Calculated properties

| crystal | space group | theory | remark | result |
|---|---|---|---|---|
| ScZrPb | P4/nmm | DFT (r2SCAN) | - | unit cell volume (6 atoms) 146.2 Å³ |
| Ba2CaCr2F14 | P2/c | r2SCAN+U | - | unit cell volume (38 atoms) 570.4 Å³ |
| hafnium titanate (HfTiO4) | Pc | DFT (LDA) | - | unit cell volume 125.5 Å³; number of atoms in the cell 12 |
| Pd4Au2Cu5 | C2/m | EAM (force field) | - | unit cell volume 307.1 Å³; number of atoms in the cell 22; volume per atom 13.96 Å³ |
| Sc2RuCo | P4/mmm | DFT (PBEsol) | - | unit cell volume (4 atoms) 60.85 Å³ |
| spinel MgSc2Se4 | Fd-3m | DFT (PBEsol) | - | unit cell volume 1366 Å³; number of formula units Z 8 |
| B19 WIr | - | PET-OMat-S (machine-learned potential) | - | unit cell volume (4 atoms) 60.77 Å³ |
| ScPd2 | P6222 | r2SCAN+rVV10 | - | unit cell volume 146.8 Å³; number of formula units Z 3 |
| Fe3PdO | Pm-3m | SCAN | - | unit cell volume 58.32 Å³; number of atoms in the cell 5 |
| GaAl4Cr2V5O18 | P-1 | r2SCANh | - | unit cell volume (60 atoms) 564.0 Å³; volume per atom 9.400 Å³ |
| CeRuRh | Imma | DFT (r2SCAN) | - | unit cell volume 213.1 Å³; number of atoms in the cell 12 |
| CaLa2AlO | P4/mmm | LAK | - | unit cell volume (5 atoms) 127.4 Å³ |
| CoRuNi16 | C2/m | DFT (PBEsol) | - | unit cell volume 381.5 Å³; number of formula units Z 2 |
| LaSeI | R-3m | DFT (r2SCAN) | - | unit cell volume (hexagonal axes) 706.3 Å³; number of formula units Z 6 |
| Mn2Au3Sb3 | P4/mmm | r2SCAN+rVV10 | - | unit cell volume (Z = 1) 169.3 Å³ |
| copper diselenide (CuSe2) | Pa-3 | r2SCAN+rVV10 | - | unit cell volume 226.8 Å³; number of formula units Z 4; volume per atom 18.90 Å³ |
| Ag5PdSn2 | R3m | DFT (PBEsol) | - | unit cell volume (hexagonal axes, 24 atoms) 426.5 Å³ |
| GdI4 | C2/m | r2SCAN+rVV10 | - | unit cell volume (20 atoms) 1015 Å³ |
| CaYSeS | R3m | MACE-MPA-0 (machine-learned potential) | - | unit cell volume (hexagonal axes, 12 atoms) 282.1 Å³ |
| lithium bismuthate (LiBiO3) | R-3c | revPBE | - | unit cell volume (hexagonal axes) 398.8 Å³; number of atoms in the cell 30 |
| TaNb4Mn5 | P4/mmm | PET-OMat-S (machine-learned potential) | - | unit cell volume 144.6 Å³; number of atoms in the cell 10; volume per atom 14.46 Å³ |
| KPd2P | P4/nmm | DFT (r2SCAN) | - | unit cell volume (Z = 2) 185.8 Å³ |
| Au2ScGaSe4 | P-3m1 | r2SCAN+D3(BJ) | - | unit cell volume 194.7 Å³; number of atoms in the cell 8 |
| CuFeVO5 | C2/c | r2SCAN+rVV10 | - | unit cell volume (Z = 4) 381.1 Å³ |
| A-site-ordered perovskite calcium copper ruthenate | - | DFT (r2SCAN) | - | unit cell volume 407.2 Å³; number of formula units Z 2 |
| Mg4AuO5 | I4/m | DFT (PBEsol) | - | unit cell volume 204.1 Å³; number of atoms in the cell 20 |
| lithium metatantalate (LiTaO3) | Pnma | MACE-MPA-0 (machine-learned potential) | - | unit cell volume 218.1 Å³; number of formula units Z 4 |
| VPSe | Immm | DFT (r2SCAN) | doubtful | unit cell volume 186.2 Å³; number of formula units Z 4 |
| Heusler Ni2TiGa | Fm-3m | PBE+D3 | - | unit cell volume (16 atoms) 197.0 Å³ |
| TiW | Cmmm | PET-OMat-S (machine-learned potential) | - | unit cell volume (4 atoms) 64.89 Å³ |
| C2H8AtN | C2/m | r2SCAN+D4 | - | unit cell volume (48 atoms) 571.1 Å³ |
| Ca3PtIn3Ge2 | P-62m | DFT (r2SCAN) | - | unit cell volume 205.9 Å³; number of atoms in the cell 9; volume per atom 22.88 Å³ |